{"formula": "neodymium palladium germanide NdPdGe2", "sg": "Cmcm", "xc": "r²SCAN", "plasma frequency along the a axis [eV]": 5.2, "b-axis plasma energy [eV]": 3.3, "plasma energy along the c axis [eV]": 5.0}